Computed values

Task: estimate the DFT (r2SCAN) result for Er₂BaS₄ (Pnma).
Answer: n-type DOS effective mass 0.56 mₑ, CB effective density of states at 300 K 1e+19 cm⁻³, CB1–CB2 separation 0.31 eV, m_h 0.99 mₑ, DOS effective mass m*_DOS (holes) 1.4 mₑ and N_V (300 K) 4.2e+19 cm⁻³

Task: estimate the DFT (r2SCAN) result for Sr3CdTa2O9 (C2).
Answer: n-type DOS effective mass 2.9 mₑ, CB effective density of states at 300 K 1.2e+20 cm⁻³, CB1–CB2 separation 0.12 eV, m_h 2.1 mₑ, DOS effective mass m*_DOS (holes) 8.5 mₑ and N_V (300 K) 6.2e+20 cm⁻³